Simulation summary

| Compound | Space group | System | Method | Result |
|---|---|---|---|---|
| Cs9Pt3In5 | P-6m2 | wavelength: 633, thickness: 10 | r2SCAN meta-GGA | a* (redness/greenness) 0.00; b* color value (+ yellow, − blue) 3; chroma √(a*² + b*²) 3; fraction of incident solar radiation absorbed by a flat surface 62 %; luminous transmittance in daylight (10 nm film) 67 %; spectral width of the hyperbolic region 0.00 eV |
| Ca3Sc2S5 | R-3m | wavelength: 555, thickness: 200 | r2SCAN meta-GGA | a* (redness/greenness) 7; b* color value (+ yellow, − blue) 2; chroma √(a*² + b*²) 7; fraction of incident solar radiation absorbed by a flat surface 63 %; luminous transmittance in daylight (200 nm film) 9 %; spectral width of the hyperbolic region 0.29 eV |